DFT (r2SCAN) gives the (10$\bar{1}$) Sr$_2$NdRuO$_6$ surface (space group P2$_1$/c, monoclinic) a surface energy per unit area of 1.15 J m-2.

PET-OMat-S (machine-learned potential) predicts that the (100) surface of Zr6PdIn (space group I4/mmm) (8.8 Å film) has a surface energy per unit area of 1.36 J m-2.

DFT (r2SCAN) gives the (310) zircon-type scandium orthophosphate surface (space group I4$_1$/amd, tetragonal) a surface energy per unit area of 0.92 J m-2.

DFT (r2SCAN) predicts that the (10$\bar{1}$4) CoAlO$_3$ surface (space group R32, rhombohedral) (no spin) (remark: may be polar) has a surface energy per unit area of 2.55 J m-2.